Simulation summary

## CaGdTiTaO7 (Imma, no. 74)
r2SCAN with the gap of HSE06, with independent particles results
film extinction coefficient at 193 nm: 1.02
optical constant n of the film at a wavelength of 193 nm: 2.30

## DyFe2Ge2 (I4/mmm, no. 139)
r2SCAN, with independent particles results
film extinction coefficient at 193 nm: 2.31
optical constant n of the film at a wavelength of 193 nm: 1.85
thickness for OD 3 at 193 nm: 46 nm